Calculated properties

[r²SCAN+U] ZnNiP2O7 (P-1), at 300 K: intragrain lattice thermal conductivity along a for a grain size of 100 nm = 3.3 W/(m·K), lattice contribution to the thermal conductivity along b within one grain of size 100 nm = 3.2 W/(m·K), intragranular κ_lat along the c axis (grain size 100 nm) = 2.1 W/(m·K)
[r²SCAN+rVV10] KGdTe2 (R-3m), at 300 K: intragrain lattice thermal conductivity along a for a grain size of 100 nm = 3.0 W/(m·K), lattice contribution to the thermal conductivity along b within one grain of size 100 nm = 3.0 W/(m·K), intragranular κ_lat along the c axis (grain size 100 nm) = 1.6 W/(m·K)